Simulation summary

| formula | space group | theory | result |
|---|---|---|---|
| triclinic rhenium ditelluride | P-1 | HSE06+D3 | unit-cell volume (Z = 4) 282.7 Å³ |
| SiGe | Pmma | CHGNet 0.3.0 (machine-learned potential) | unit-cell volume (4 atoms) 88.16 Å³; volume per atom 22.04 Å³ |
| tetragonal Zr6Ru2LiZn3 | I4mm | r²SCAN | unit-cell volume 431.7 Å³; number of atoms in the cell 24; volume per atom 17.99 Å³ |
| rhombohedral Sn2TeSe | R3m | r2SCAN+rVV10 | unit-cell volume (hexagonal axes) 374.6 Å³; number of atoms in the cell 12; volume per atom 31.22 Å³ |
| cubic Hg3Te2I2 | I2_13 | vdW-DF-cx | unit-cell volume 935.9 Å³; number of atoms in the cell 28 |
| orthorhombic Ba2HfWO7 | Ama2 | r2SCAN+rVV10 | unit-cell volume (Z = 4) 635.4 Å³; volume per atom 14.44 Å³ |
| HgMg3STe3 | Amm2 | MACE-MPA-0 (machine-learned potential) | unit-cell volume (16 atoms) 522.1 Å³ |
| VNb | Fd-3m | LDA | unit-cell volume (16 atoms) 241.4 Å³ |
| monoclinic SbO2F | Cc | LDA | unit-cell volume (16 atoms) 192.8 Å³; volume per atom 12.05 Å³ |
| monoclinic Ta2V2CrRh | Cm | r²SCAN | unit-cell volume 351.3 Å³; number of formula units Z 4 |
| cubic Sc3ZnO | Pm-3m | SevenNet-l3i5 (machine-learned potential) | unit-cell volume (Z = 1) 84.22 Å³; volume per atom 16.84 Å³ |
| tetragonal IrBe2 | I4/mmm | rev-vdW-DF2 | unit-cell volume 60.48 Å³; number of atoms in the cell 6; volume per atom 10.08 Å³ |